First-principles data

Compound, Space group, Theory, Result
INbS₄, No. 15, r2SCAN+rVV10, states at Fermi level with spin-orbit coupling 0.07 per eV per atom
AuFe₂Zr₆, No. 71, DFT-r2SCAN, states at Fermi level with spin-orbit coupling 0.81 per eV per atom
Mg2RhAu6, C2/m, DFT-r2SCAN, states at Fermi level with spin-orbit coupling 0.36 per eV per atom
CrVW₂, No. 123, DFT-r2SCAN, states at Fermi level with spin-orbit coupling 0.46 per eV per atom; cohesive energy with spin-orbit coupling 5.81 eV/atom